SrNb4O6(001) [P4/mmm]/NiSb2(101) [Pnnm] was studied in r2SCAN+rVV10, where its ideal work of separation equals 1.31 J m-2, its minimum interfacial distance equals 3.32 Å and its work function of SrNb4O6 minus that of NiSb2 equals -2.45 eV.
CdBiSbF8 in Cm was studied in HSE06+D3(BJ), where its K_0 equals 39 GPa.
Within r2SCAN+rVV10, AsCl3 in P212121 is found to have an energy above the convex hull of 0.0 meV/atom, an atomisation energy per atom of 2.65 eV atom⁻¹ and a density of 2.75 g/cm^3.
BaSrAgBi in F-43m was studied in GAM, where its lowest Γ-point phonon frequency excluding acoustic modes (imaginary reported as negative) equals 60.02 1/cm.
UO3 in C2/c was studied in r2SCAN, where its K_0 equals 99 GPa.
Within r2SCAN+rVV10, P-6m2 WN(0001) on P63/mmc Hf(0001) is found to have an ideal work of separation of 6.03 J m-2, a minimum interfacial distance of 2.04 Å and a work function of WN minus that of Hf of 2.59 eV.
BaTiO3(11-20) [R3m] with a GaN(110) [F-43m] overlayer was studied in r2SCAN+rVV10 with HSE06 band edges, where its valence-band edge of GaN above that of BaTiO3 equals 1.75 eV and its conduction-band edge of GaN above that of BaTiO3 equals 1.08 eV.
Cs2RbCdF5 in Immm was studied in r2SCAN shifted to the HSE06 gap, where its refractive index along the a axis at 589 nm equals 1.52, its refractive index along the b axis at 589 nm equals 1.51 and its refractive index at 589 nm for light polarized along c equals 1.52.
Within r2SCAN, GdCo2 in Fd-3m is found to have a mean linear thermal expansion coefficient at 300 K within the full quasi-harmonic approximation (r2SCAN) of 16.8 ×10⁻⁶ K⁻¹ and a fraction of the positive contribution to thermal expansion canceled by modes with negative Grüneisen parameters at 300 K (r2SCAN) of 0.00 %.
Al_Si in Ca2SiSe4 in Pnma was studied in r2SCAN+rVV10 with HSE06 band edges (remark: further charges may be stable), where its number of unpaired spins in charge state 0 equals 1 and its number of unpaired spins in charge state -1 equals 0.00.
Pd2PtAu in P4/mmm (on the lattice of Pd2CoAu) was studied in PBEsol, where its lowest Γ-point phonon frequency excluding acoustic modes (imaginary reported as negative) equals 94.02 1/cm.
Within r2SCAN+rVV10, the (100) surface of CNSOF5 in Pnma is found to have an E_surf of 0.16 J m-2.
hexagonal La2O3 in P-3m1 was studied in r2SCAN, where its energy above the convex hull equals 0.0 meV/atom, its atomisation energy per atom equals 6.96 eV atom⁻¹ and its density equals 6.58 g/cm^3. Experimentally, it has a cohesive energy of 7.04 eV per atom and a density of 6.58 g/cm³.
K3O4F in I4/mmm was studied in r2SCAN, where its lowest Γ-point phonon frequency excluding acoustic modes (imaginary reported as negative) equals 44.30 1/cm.
ordered In0.75Ga0.25S in Cmcm was studied in HSE06, where its atomic volume equals 26.9 Å³ per atom.
Within r2SCAN, WFe3Al2 in P4/mmm is found to have a volume-normalised absorption cross-section of a small spherical particle in water over 400–700 nm of 14 μm²/μm³ and a volume-normalised absorption cross-section of a small spherical particle in water over 700–1350 nm of 4.2 μm²/μm³.
UCo4Sn in F-43m (+1.5% uniaxial strain along [111], other dimensions held) was studied in PET-OMat-S (machine-learned potential), where its strain energy per atom equals 2.292 meV/atom and its uniaxial normal stress (compression negative) equals 3.429 GPa.
Cu3B2P2O9(HPO4)(OH)2 in Cc was studied in r2SCAN+U, where its number of electrons in occupied 3d states per Cu atom equals 9.2, its mean energy of the filled copper 3d states measured from the valence band edge equals -3.33 eV, its number of electrons in occupied 1s states per H atom equals 0.4, its mean energy of the filled hydrogen 1s states measured from the valence band edge equals -7.26 eV, its number of electrons in occupied 2p states per B atom equals 1.1 and its mean energy of the filled boron 2p states measured from the valence band edge equals -6.94 eV.
SrBiRhO6 in P-31c was studied in r2SCAN, where its V_zz(Sr) equals -3.58 ×10²¹ V/m², its η of the EFG at Sr equals 0.13, its abs(C_Q) for Sr equals 26.4 MHz, its highest zero-field quadrupole resonance frequency of the Sr nuclei equals 4.39 MHz, its V_zz(Bi) equals 17.6 ×10²¹ V/m² and its η of the EFG at Bi equals 0.18.
Within r2SCAN+U, CsLiV2Si4O12 in C2/m is found to have a net magnetic moment μ of 0.00 Bohr magnetons per atom.
Within r2SCAN, CaLaNi2Pt6B2 in Cmmm is found to have a plasma frequency of 2.76 eV, a √⟨v_F²⟩ of 2.97 ×10⁵ m/s, a ρ·λ of 23.8 ×10⁻¹⁶ Ω m², a lowest Drude plasma frequency of 2.56 eV, a maximum Drude plasma frequency of 3.10 eV and a resistivity–mean free path product along the best axis of 16.6 ×10⁻¹⁶ Ω m².
Mg substituting for Fe in Rb3FeO3 in C2/m (1 in 6) was studied in PBEsol, where its net magnetic moment of the simulation cell (spin only) equals 4.001 Bohr magnetons and its largest atomic spin magnetic moment equals 3.379 Bohr magnetons.
Within HSE06 with spin–orbit coupling, AlSb/GaAs0.0625Sb0.9375 on GaSb(001) is found to have a conduction-band edge of GaAs0.0625Sb0.9375 above that of AlSb of -0.522 eV, a valence-band edge of AlSb above that of GaAs0.0625Sb0.9375 of -0.434 eV, a computed band gap E_g of AlSb of 1.456 eV and a computed band gap E_g of GaAs0.0625Sb0.9375 of 0.500 eV.
F on O's site in Sr3InRhO6 in R-3c was studied in r2SCAN with HSE06 band edges (remark: further charges may be stable), where its ε(+/0) − E_v equals 2.30 eV, its E_c − ε(+/0) equals 1.02 eV, its ε(0/-) − E_v equals 2.73 eV and its E_c − ε(0/-) equals 0.59 eV.
ordered ZnSe0.2S0.8 in I-4m2 was studied in ensemble Monte Carlo (on r2SCAN's valleys corrected by HSE06), where its electron velocity roll-off from the peak field E_p to 2E_p equals 35 %, its maximum electron drift velocity equals 1.87 10⁷ cm/s, its field strength at which the electron drift velocity rises to 90% of its maximum equals 49 kV/cm, its Monte Carlo electron mobility along the field equals 520 cm²/Vs, its electron peak-velocity field equals 64 kV/cm and its ensemble-averaged electron energy at a field strength of 100 kV/cm equals 0.846 eV.
CaY2S4 in Cmcm was studied in r2SCAN, where its energy above the convex hull equals 15 meV/atom, its atomisation energy per atom equals 5.57 eV atom⁻¹ and its density equals 3.45 g/cm^3. Measurements on CaY2S4 (Yb3S4 type, Pnma) find a density of 3.48 g/cm³ (low-temperature modification, X-ray).
Within HSE06, Cs2TiP2 in Ibam is found to have a computed minimum direct energy gap of 0.99 eV and a computed fundamental gap including spin–orbit effects of 1.00 eV.
Within r2SCAN+rVV10, TmWO3(PO4) in P21 is found to have an atomic volume of 12.9 Å³ per atom.
Within r2SCAN, CoZn in P4/nmm is found to have a Bader partial charge averaged over Co sites of -0.05 e and a Bader partial charge averaged over Zn sites of 0.05 e.
Within r2SCAN shifted to the HSE06 gap, Ag3Cu3P2S8 in P1 is found to have a long-wavelength limit of the optical refractive index n_∞ of 2.61, a high-frequency dielectric constant of 6.83, a refractive index at 589 nm of 2.81, a Δn (long-wavelength limit) of 0.053, a Δn(589 nm) of 0.065 and a lowest photon energy with direct absorption coefficient α_dir ≥ 1 μm⁻¹ of 2.63 eV.
A neutral Pb vacancy (next to 2 S and 4 Se) in Pb3SnS2Se2 in Cmmm (32-atom cell, from the pure elements) was studied in PET-OMat-S (machine-learned potential), where its formation energy E_f equals 1.25 eV.
ordered Sn0.4Si0.6 in R3m was studied in AM05, where its mean density of states in a window of roughly ±0.2 eV centred on E_F equals 0.028 states/eV per atom.